rock-salt ZnO (Fm-3m); PET-OMat-S (machine-learned potential); unit-cell volume (Z = 4) 81.77 Å³; volume per atom 10.22 Å³